Calculated properties

When SnGeSe$_2$ [R3m] is calculated with r2SCAN+rVV10, the field gradient Vzz (Sn) is -9.72 ×10²¹ V/m², the field gradient's asymmetry (Sn) is 0.00, the field gradient Vzz (Ge) is -2.79 ×10²¹ V/m², the field gradient's asymmetry (Ge) is 0.00, the quadrupole coupling size (Ge) is 13.2 MHz and the highest NQR line (Ge) is 2.21 MHz.
We ran r2SCAN on ZrVAs [Pnma] and found that its shear modulus is 96 GPa and its Young's modulus is 236 GPa.
We ran r2SCAN on Ti$_8$Ga$_4$CN$_3$ [P$\bar{3}$m1] and found that its field gradient Vzz (C) is 0.30 ×10²¹ V/m² and its field gradient's asymmetry (C) is 0.00.
When Ba6Sb3O2 [I4/mmm] is calculated with r2SCAN+rVV10, the field gradient Vzz (O) is -0.15 ×10²¹ V/m², the field gradient's asymmetry (O) is 0.00, the quadrupole coupling size (O) is 0.093 MHz and the highest NQR line (O) is 0.028 MHz.